At the DFT (r2SCAN) level, monoclinic Cl4 S1 Y2 (space group C2/c, no. 15) shows a mean Bader charge (Y) of 2.16 e, a mean Bader charge (S) of -1.29 e and a mean Bader charge (Cl) of -0.76 e.
At the r2SCAN+U+rVV10 shifted to the HSE06 gap level, monoclinic sodium nickel aluminum chloride (NaNiAl3Cl12) (space group P21/c, no. 14) shows an onset of direct absorption at 1 per μm of 4.75 eV, a calculated onset above band gap of 0.22 eV, an onset of direct absorption at 10 per μm of 7.67 eV, a direct absorption at 589 nm of 0.00 per μm and an efficiency of an ideal solar cell 0.5 μm thick by direct absorption of 0.0 %.